r²SCAN+rVV10 predicts that NaCl-type PPr has a heat of formation of -1.77 eV/atom.
DFT-PBEsol gives tetragonal Al4Fe3 in I4/mmm, tetragonal a magnetization M of 0.45 μB per atom.
r²SCAN+rVV10 with HSE06 band edges predicts that a holmium substitutional on zinc in hexagonal TeZn in P63mc, hexagonal (2b position, fractional coordinates 1/3, 2/3, 0.38) (remark: 4f levels left out) has a (+/-) thermodynamic transition level above the valence band edge of 1.94 eV and a (+/-) thermodynamic transition level below the conduction band edge of 0.38 eV.
optB88-vdW+U predicts that EuRuAs in P4/nmm has a density of states within about 0.2 eV of the Fermi energy of 0.673 states/eV per atom, a spin polarization near the Fermi level of 0.05 % and a largest local magnetic moment (spin contribution) of 6.805 μB.